First-principles data

PET-OMat-S (machine-learned potential) predicts that Cu$_2$Sn [#227] has a conventional cell volume of 383.7 Å³, a number of atoms in the cell of 24 and a volume per atom of 15.99 Å³.

r2SCAN+rVV10 predicts that AgCuGa$_2$ [#25] has a conventional cell volume (4 atoms) of 60.30 Å³ and a volume per atom of 15.07 Å³.

rev-vdW-DF2 gives AsGaSeSi [#156] a conventional cell volume of 95.98 Å³ and a number of atoms in the cell of 4.

HISS predicts that SrMgPdSnGe [C2221] has a conventional cell volume of 458.2 Å³, a number of formula units Z of 4 and a volume per atom of 22.91 Å³.

r2SCAN meta-GGA gives B$_3$FeRh$_6$ [#8] a conventional cell volume (40 atoms) of 456.4 Å³.

MACE-MPA-0 (machine-learned potential) predicts that PbGe3Te4 [R-3m] has a conventional cell volume (hexagonal axes, Z = 3) of 698.4 Å³.

r2SCAN meta-GGA predicts that VAu [P21/m] has a conventional cell volume (4 atoms) of 62.01 Å³.

r2SCAN meta-GGA gives Co6BGa2 [P-62m] (remark: doubtful) a conventional cell volume (9 atoms) of 97.88 Å³.

PET-OMAD-S (machine-learned potential) gives ordered AlSb$_{0.5}$P$_{0.5}$ [#115] a conventional cell volume of 97.71 Å³ and a number of atoms in the cell of 4.

r2SCAN meta-GGA predicts that MnSTe [F-43m] has a conventional cell volume (Z = 16) of 927.5 Å³.

Stillinger-Weber (force field) gives S$_2$SeZn$_3$ [#160] a conventional cell volume (hexagonal axes) of 375.7 Å³ and a number of atoms in the cell of 18.

DFT (PBE) gives PrAu2Si2 [I4/mmm] a conventional cell volume (Z = 2) of 195.0 Å³.

PET-OMAD-S (machine-learned potential) predicts that WMo2 [Cmmm] has a conventional cell volume of 185.4 Å³ and a number of formula units Z of 4.

EAM (force field) gives Co2Pd4Ni5 [C2/m] a conventional cell volume (22 atoms) of 276.9 Å³ and a volume per atom of 12.59 Å³.

EAM (force field) gives Pd$_3$Ti$_2$ [#63] a conventional cell volume of 326.1 Å³ and a number of formula units Z of 4.

r2SCAN meta-GGA predicts that rock-salt AsGd has a conventional cell volume of 204.1 Å³, a number of formula units Z of 4 and a volume per atom of 25.51 Å³.

r2SCAN+rVV10 gives Cu$_4$P$_2$Sr [#136] a conventional cell volume (14 atoms) of 207.5 Å³.

r2SCAN meta-GGA predicts that Co$_2$MgNi$_2$Sc [#44] has a conventional cell volume (Z = 2) of 160.4 Å³.

r2SCAN meta-GGA predicts that BaLu$_2$Te$_4$ [#62] has a conventional cell volume (28 atoms) of 967.4 Å³.

SevenNet-0 (machine-learned potential) predicts that CuO$_8$SiZn$_5$ [#71] has a conventional cell volume of 313.4 Å³ and a number of atoms in the cell of 30.

PW91 gives Al$_4$As$_3$P [#8] a conventional cell volume of 369.0 Å³, a number of formula units Z of 2 and a volume per atom of 23.06 Å³.

DFT (PBE) gives O$_6$PbSrTiZr [#82] a conventional cell volume of 266.0 Å³ and a number of atoms in the cell of 20.

r2SCAN meta-GGA predicts that Ag$_3$F$_5$ [#12] has a conventional cell volume of 476.8 Å³ and a number of atoms in the cell of 32.

DFT (PBEsol) predicts that VB2 [R-3m] has a conventional cell volume (hexagonal axes, 18 atoms) of 147.2 Å³ and a volume per atom of 8.178 Å³.

DFT (PBEsol) gives GeHfO$_8$Pb$_2$ [#71] a conventional cell volume of 300.9 Å³ and a number of atoms in the cell of 24.

DFT (PBEsol) predicts that Zr3NbC4 [Pm-3m] has a conventional cell volume of 98.00 Å³ and a number of atoms in the cell of 8.

DFT-LDA gives S$_3$Se$_5$Sn$_3$Ti [#156] a conventional cell volume (12 atoms) of 268.7 Å³ and a volume per atom of 22.40 Å³.

r2SCAN meta-GGA predicts that CaCr$_2$O$_8$Sr [#119] has a conventional cell volume of 349.2 Å³ and a number of formula units Z of 2.

r2SCAN meta-GGA gives B$_2$H$_8$Na [#225] a conventional cell volume of 352.9 Å³, a number of formula units Z of 4 and a volume per atom of 8.020 Å³.

r2SCAN+U gives OV [#156] a conventional cell volume (Z = 9) of 183.2 Å³.

r2SCAN meta-GGA predicts that PSY$_2$ [#166] has a conventional cell volume (hexagonal axes) of 265.0 Å³, a number of atoms in the cell of 12 and a volume per atom of 22.08 Å³.

DFT-LDA gives Ga$_2$NiY [#63] a conventional cell volume (16 atoms) of 258.4 Å³.